Computed values

Calculations on S5Ta3 (P1) with r²SCAN yield an energy above hull of 0.0 meV/atom, a cohesive energy of 6.07 eV/atom, a states at Fermi level of 0.06 per eV per atom, an unenhanced Sommerfeld coefficient of 1.12 mJ/(mol K²), a density of 8.05 g/cm³ and a formation energy with spin-orbit coupling of -1.236 eV/atom.